First-principles data

1. La₂Pd₃Au₄ in Fmmm: PET-OMat-S (machine-learned potential) unit cell volume (Z = 4) 734.8 Å³
2. CaCuO2 in P6122: r²SCAN+U unit cell volume (24 atoms) 321.8 Å³, volume per atom 13.41 Å³
3. Sc₅NiPd₄ in P4/mmm: r²SCAN unit cell volume (10 atoms) 174.3 Å³
4. V₂W₂S₇Te in P3m1: r²SCAN+D3(BJ) unit cell volume 222.2 Å³, number of atoms in the cell 12